First-principles data

crystal & symmetry & method & result \\
\hline
HfSTe & P-6m2 & r2SCAN+rVV10 & unit-cell volume (6 atoms) 156.4 Å³; volume per atom 26.06 Å³ \\
LaAg$_{4}$In & F-43m & PBEsol & cell volume V 489.4 Å³; number of formula units Z 4; volume per atom 20.39 Å³ \\
beta-LiAsSe$_{2}$ & - & r2SCAN+rVV10 & conventional cell volume 351.5 Å³; number of atoms in the cell 16 \\
tantalum diselenide & P2$_{1}$/c & MS0 & unit cell volume 275.7 Å³; number of formula units Z 4 \\
Pb$_{7}$BeI$_{16}$ & Cm & r2SCAN+rVV10 & unit cell volume (48 atoms) 2037 Å³ \\
K$_{2}$LiLuSb$_{2}$ & Ibam & r2SCAN+rVV10 & unit cell volume (Z = 4) 800.2 Å³; volume per atom 33.34 Å³ \\
AgHgS & P2$_{1}$/c & r2SCAN & cell volume (Z = 4) 286.4 Å³ \\
TiMnPd & P4/nmm & r2SCAN & conventional cell volume 91.98 Å³; number of formula units Z 2; volume per atom 15.33 Å³ \\